Calculated properties

Nb3Ru4Ti [I4/mmm] / PET-OMat-S (machine-learned potential) / conventional cell volume (16 atoms) 252.3 Å³
Ge$_3$Si$_2$ [No. 141] / GGA-PBEsol / unit cell volume 431.6 Å³ / number of atoms in the cell 20
TaMo$_2$W$_4$Al [No. 123] / GGA-PBE / unit cell volume (Z = 1) 129.2 Å³
Sr$_3$Al$_2$O$_6$ [No. 1] / r2SCAN meta-GGA / cell volume V 1023 Å³ / number of atoms in the cell 66
Mn3VSe8 [P-3m1] / r2SCAN+rVV10 / cell volume V 250.1 Å³ / number of formula units Z 1 / volume per atom 20.84 Å³
Ba$_3$Bi$_2$ [No. 164] / r2SCAN meta-GGA / unit-cell volume 235.0 Å³ / number of atoms in the cell 5
TaSb [No. 62] / r2SCAN meta-GGA / conventional cell volume (8 atoms) 169.9 Å³
β-GdH$_2$ / r2SCAN meta-GGA / volume of the conventional unit cell 147.8 Å³ / number of formula units Z 4
PbBiSbO6 [P312] / optB88-vdW / volume of the conventional unit cell 145.1 Å³ / number of formula units Z 1
CsTaSBr4 [C2] / GGA-PBEsol / cell volume V 449.3 Å³ / number of atoms in the cell 14
CaGa$_2$O$_4$ [No. 5] / r2SCAN meta-GGA / unit cell volume (Z = 4) 381.1 Å³
AlIn$_5$P$_3$As$_3$ [No. 8] / GGA-PBE / unit cell volume (24 atoms) 640.8 Å³
Al$_5$InGa$_2$P$_2$As$_6$ [No. 6] / GGA-PBEsol / volume of the unit cell 364.7 Å³ / number of atoms in the cell 16
ScZr4Te8 [R-3m] / r2SCAN meta-GGA / volume of the unit cell (hexagonal axes, 39 atoms) 1166 Å³
B33 ZrPd / r2SCAN+D3 / unit-cell volume 149.7 Å³ / number of atoms in the cell 8
LiZnAs [No. 129] / r2SCAN meta-GGA / volume of the unit cell 104.3 Å³ / number of formula units Z 2 / volume per atom 17.39 Å³
VWO5 [I4mm] / PW91 / unit cell volume 233.6 Å³ / number of formula units Z 2
Li$_2$Cu$_3$Zn [No. 166] / r2SCAN meta-GGA / cell volume (hexagonal axes, Z = 3) 247.5 Å³ / volume per atom 13.75 Å³
Li$_2$MgGa [No. 166] / r2SCAN meta-GGA / cell volume V (hexagonal axes, Z = 6) 418.8 Å³
FeRhPdNi [Pmmm] / PET-OMat-S (machine-learned potential) / unit-cell volume (4 atoms) 52.93 Å³ / volume per atom 13.23 Å³
Lu3Se2SF3 [R32] / r2SCAN meta-GGA / unit cell volume (hexagonal axes) 455.5 Å³ / number of atoms in the cell 27 / volume per atom 16.87 Å³
Ga2BN3 [Imm2] / GGA-PBEsol / cell volume V (Z = 2) 111.5 Å³
Lu2BiSbO6 [R3] / MACE-MPA-0+D3(BJ) (machine-learned potential) / volume of the unit cell (hexagonal axes, 30 atoms) 465.7 Å³
SnGeSi$_{10}$ [No. 6] / r2SCAN meta-GGA / unit-cell volume (Z = 1) 256.0 Å³ / volume per atom 21.33 Å³
Cd3In [Pm-3m] / SevenNet-l3i5 (machine-learned potential) / unit cell volume 96.85 Å³ / number of atoms in the cell 4 / volume per atom 24.21 Å³
ScMnBr$_5$ [No. 15] / HSE06 hybrid DFT / unit cell volume 962.1 Å³ / number of atoms in the cell 28
MnPd$_3$Cu$_4$ [No. 229] / r2SCAN meta-GGA / cell volume 211.7 Å³ / number of formula units Z 2
BeSe [No. 136] / GGA-PBEsol / cell volume 141.5 Å³ / number of formula units Z 4 / volume per atom 17.68 Å³
Zn2SSe [P3m1] / Stillinger-Weber (force field) / volume of the conventional unit cell 85.68 Å³ / number of formula units Z 1 / volume per atom 21.42 Å³
Nd$_4$O$_5$Te [No. 164] / HSE06 hybrid DFT / unit-cell volume (10 atoms) 181.1 Å³
Ni$_2$AuCuSn$_4$ [No. 10] / SevenNet-l3i5 (machine-learned potential) / volume of the unit cell 154.8 Å³ / number of atoms in the cell 8
PtPdNi$_2$Si$_4$ [No. 6] / PET-OMat-S (machine-learned potential) / unit-cell volume 109.7 Å³ / number of formula units Z 1